DFT-PBEsol predicts that RuNi2Ga3 (space group P4/mmm) has a unit-cell volume of 74.50 Å³ and a number of atoms in the cell of 6. DFT-PBEsol gives CdGe$_2$O$_6$Zn (space group R3, rhombohedral) a unit cell volume (hexagonal axes) of 319.0 Å³, a number of atoms in the cell of 30 and a volume per atom of 10.63 Å³. DFT-r2SCAN predicts that CuV$_5$ (space group Cmmm, orthorhombic) has a unit cell volume of 155.5 Å³, a number of atoms in the cell of 12 and a volume per atom of 12.96 Å³. AM05 predicts that OS$_3$Zn$_4$ (space group Pmn2$_1$, orthorhombic) has a cell volume V (Z = 2) of 278.7 Å³ and a volume per atom of 17.42 Å³. DFT-HSE06 predicts that Al$_2$As$_4$B$_3$Sb (space group R3m, rhombohedral) has a volume of the conventional unit cell (hexagonal axes) of 542.2 Å³ and a number of atoms in the cell of 30. DFT-PBE gives AgCd$_3$Ni$_2$PtSn$_3$ (space group Pm, monoclinic) a unit cell volume (10 atoms) of 199.6 Å³ and a volume per atom of 19.96 Å³. vdW-DF3-opt1 predicts that GeP4S7 (space group P-3m1) has a unit cell volume (Z = 1) of 217.3 Å³. DFT-PBEsol predicts that Co$_4$Mn$_2$PdPt$_2$ (space group C2/m, monoclinic) has a unit cell volume of 226.0 Å³ and a number of atoms in the cell of 18. vdW-DF3-opt2 predicts that B3 beryllium sulfide has a cell volume (8 atoms) of 114.5 Å³ and a volume per atom of 14.32 Å³. PET-OMAD-S (machine-learned potential) gives A15 trivanadium silicide (space group Pm$\bar{3}$n, cubic) a conventional cell volume of 100.1 Å³ and a number of formula units Z of 2. r2SCAN+rVV10 gives CsGaS$_2$ (space group I222, orthorhombic) a volume of the conventional unit cell of 620.0 Å³, a number of atoms in the cell of 16 and a volume per atom of 38.75 Å³. DFT-r2SCAN predicts that CsO$_2$Rb (space group Imm2, orthorhombic) has a volume of the unit cell of 194.4 Å³ and a number of formula units Z of 2. DFT-r2SCAN predicts that Hf$_3$Li$_8$N$_8$Ti (space group Pm, monoclinic) has a cell volume of 192.6 Å³ and a number of formula units Z of 1. DFT-r2SCAN gives Ca$_3$Ge$_3$Rh$_2$ (space group Cmcm, orthorhombic) a volume of the unit cell of 664.3 Å³ and a number of formula units Z of 4. DFT-r2SCAN gives Ge$_8$Ni$_{13}$Zn (space group P3$_1$21, trigonal) a unit cell volume of 794.0 Å³ and a number of atoms in the cell of 66. PET-MAD-S 1.6 (machine-learned potential) gives SSeSn$_4$Te$_2$ (space group R$\bar{3}$m, rhombohedral) a unit cell volume (hexagonal axes) of 700.1 Å³, a number of atoms in the cell of 24 and a volume per atom of 29.17 Å³. PET-OMat-S (machine-learned potential) gives AuHg$_3$ (space group Pm$\bar{3}$m, cubic) a unit cell volume (Z = 1) of 90.45 Å³. DFT-PBE gives TiSiC2 (space group P3m1) a conventional cell volume (Z = 3) of 141.7 Å³ and a volume per atom of 11.81 Å³. PET-OMAD-S (machine-learned potential) gives barium hydride iodide (space group P4/nmm, tetragonal) a volume of the unit cell of 165.5 Å³ and a number of formula units Z of 2. r2SCAN+U+rVV10 gives I$_6$MnSbTl (space group P312, trigonal) a cell volume of 370.4 Å³ and a number of formula units Z of 1. DFT-r2SCAN predicts that Ba2Cu5Zn12 (space group R-3m) has a volume of the conventional unit cell (hexagonal axes, 57 atoms) of 939.9 Å³. DFT-r2SCAN gives GeZr$_2$ (space group I4/mmm, tetragonal) a unit cell volume (Z = 4) of 240.0 Å³. MACE-MPA-0+D3(BJ) (machine-learned potential) predicts that zirconium titanate (space group P4/nbm, tetragonal) has a cell volume of 128.8 Å³ and a number of atoms in the cell of 12. MACE-MPA-0 (machine-learned potential) predicts that lead zirconate (space group P4mm, tetragonal) has a unit-cell volume of 75.96 Å³ and a number of atoms in the cell of 5. r2SCAN+D4 predicts that AgF$_2$Na (space group C2/m, monoclinic) has a cell volume of 117.9 Å³ and a number of formula units Z of 2. rev-vdW-DF2 predicts that L12 Pd$_3$Ti (space group Pm$\bar{3}$m, cubic) has a unit-cell volume (4 atoms) of 59.57 Å³. DFT-PBEsol gives CaSnO2 (space group Pmma) a volume of the unit cell of 121.6 Å³ and a number of formula units Z of 2. DFT-r2SCAN predicts that NbRb$_2$S$_4$V (space group P$\bar{6}$m2, hexagonal) has a cell volume (Z = 1) of 164.2 Å³. DFT-PBEsol gives HfZrTi2O8 (space group C222) a unit cell volume (24 atoms) of 304.1 Å³ and a volume per atom of 12.67 Å³. r2SCAN+D3(BJ) gives FeGaI6 (space group Cm) a cell volume (Z = 2) of 696.3 Å³. r2SCAN+rVV10 gives Ba$_2$Hf$_2$N$_7$Pa$_2$ (space group P$\bar{4}$m2, tetragonal) a unit cell volume of 220.7 Å³ and a number of atoms in the cell of 13. DFT-PBEsol predicts that Al$_2$AuNi (space group P3m1, trigonal) has a volume of the conventional unit cell of 58.61 Å³ and a number of atoms in the cell of 4.